| crystal | space group | case | functional | remark | result |
|---|---|---|---|---|---|
| AgIn₅Se₈ (001) (P4̄2m) with a ScSb (100) (Fm3̄m) overlayer | - | - | r2SCAN+rVV10 with HSE06 band edges | this method failed a lab check: a barrier's change between two metals on one substrate | electron injection barrier -0.331 eV; hole injection barrier 1.51 eV |
| HfNbN₂ | R3̄m, #166 | (101̄4) facet | r2SCAN meta-GGA | - | WF 2.33 eV |